Simulation summary

crystal; symmetry; theory; result
Y2NiPt3Si4; P-4m2; DFT (r2SCAN); "avg. Bader charge (Y) 1.80 e; avg. Bader charge (Ni) -0.34 e; avg. Bader charge (Pt) -2.20 e; avg. Bader charge (Si) 0.84 e"
YCuZn3; Cmcm; DFT (r2SCAN); "avg. Bader charge (Y) 1.73 e; avg. Bader charge (Cu) -0.77 e; avg. Bader charge (Zn) -0.32 e"
ZrTiSn; I4/mmm; DFT (r2SCAN); "avg. Bader charge (Zr) 1.22 e; avg. Bader charge (Ti) 0.72 e; avg. Bader charge (Sn) -1.94 e"
NbWAl6; P4/mmm; DFT (r2SCAN); "avg. Bader charge (Nb) -0.64 e; avg. Bader charge (W) -3.71 e; avg. Bader charge (Al) 0.73 e"
NiRhCu2; C2/m; DFT (r2SCAN); "avg. Bader charge (Ni) 0.05 e; avg. Bader charge (Rh) -0.30 e; avg. Bader charge (Cu) 0.12 e"
MgNi2AsO6; P1; r²SCAN+U; "avg. Bader charge (Mg) 1.77 e; avg. Bader charge (Ni) 1.40 e; avg. Bader charge (As) 2.85 e; avg. Bader charge (O) -1.24 e"
CaCdSi2O6; P-1; DFT (r2SCAN); "avg. Bader charge (Ca) 1.64 e; avg. Bader charge (Cd) 1.39 e; avg. Bader charge (Si) 3.32 e; avg. Bader charge (O) -1.61 e"
CaNi2Sb; R-3m; DFT (r2SCAN); "avg. Bader charge (Ca) 1.41 e; avg. Bader charge (Ni) -0.47 e; avg. Bader charge (Sb) -0.46 e"
CaBe2As2; P-3m1; DFT (r2SCAN); "avg. Bader charge (Ca) 1.42 e; avg. Bader charge (Be) 1.57 e; avg. Bader charge (As) -2.28 e"
Mg4CoO5; P-1; r²SCAN+U; "avg. Bader charge (Mg) 1.75 e; avg. Bader charge (Co) 1.32 e; avg. Bader charge (O) -1.66 e"
C6H20CuMnO16; P-1; r²SCAN+U+rVV10; "avg. Bader charge (Cu) 1.30 e; avg. Bader charge (Mn) 1.62 e; avg. Bader charge (H) 0.53 e; avg. Bader charge (C) 1.13 e; avg. Bader charge (O) -1.27 e"
Rb2KRhH6; Fm-3m; DFT (r2SCAN); "avg. Bader charge (Rb) 0.79 e; avg. Bader charge (K) 0.80 e; avg. Bader charge (Rh) 0.20 e; avg. Bader charge (H) -0.43 e"
HgSn2Bi2; C2/m; r²SCAN+rVV10; "avg. Bader charge (Hg) -0.29 e; avg. Bader charge (Sn) 0.16 e; avg. Bader charge (Bi) -0.01 e"
YCuSnS3; Pnma; DFT (r2SCAN); "avg. Bader charge (Y) 2.02 e; avg. Bader charge (Cu) 0.49 e; avg. Bader charge (Sn) 1.10 e; avg. Bader charge (S) -1.20 e"
RbTl2Br3; Immm; r²SCAN+rVV10; "avg. Bader charge (Rb) 0.83 e; avg. Bader charge (Tl) 0.67 e; avg. Bader charge (Br) -0.72 e"
CeIn2WO8; Cmmm; DFT (r2SCAN); "avg. Bader charge (Ce) 2.41 e; avg. Bader charge (In) 2.03 e; avg. Bader charge (W) 3.17 e; avg. Bader charge (O) -1.20 e"
Ti6GaC; R-3; DFT (r2SCAN); "avg. Bader charge (Ti) 0.67 e; avg. Bader charge (Ga) -1.60 e; avg. Bader charge (C) -2.39 e"
YRhP; I4_1md; DFT (r2SCAN); "avg. Bader charge (Y) 1.82 e; avg. Bader charge (Rh) -0.90 e; avg. Bader charge (P) -0.92 e"
FeGe2F6; C2/c; r²SCAN+U+rVV10; "avg. Bader charge (Fe) 1.60 e; avg. Bader charge (Ge) 1.51 e; avg. Bader charge (F) -0.77 e"
Y3PtGa3; C2/m; DFT (r2SCAN); "avg. Bader charge (Y) 1.65 e; avg. Bader charge (Pt) -1.84 e; avg. Bader charge (Ga) -1.04 e"
tetragonal Ni12P5; -; DFT (r2SCAN); "avg. Bader charge (Ni) 0.17 e; avg. Bader charge (P) -0.40 e"
Tl2LaPmS4; P2/m; r²SCAN+rVV10; "avg. Bader charge (Tl) 0.60 e; avg. Bader charge (La) 1.90 e; avg. Bader charge (Pm) 1.94 e; avg. Bader charge (S) -1.26 e"
CsSrCdF6; Imma; DFT (r2SCAN); "avg. Bader charge (Cs) 0.94 e; avg. Bader charge (Sr) 1.73 e; avg. Bader charge (Cd) 1.65 e; avg. Bader charge (F) -0.72 e"
SrCa2Pt7B2; R-3m; DFT (r2SCAN); "avg. Bader charge (Sr) 1.39 e; avg. Bader charge (Ca) 1.42 e; avg. Bader charge (Pt) -0.70 e; avg. Bader charge (B) 0.32 e"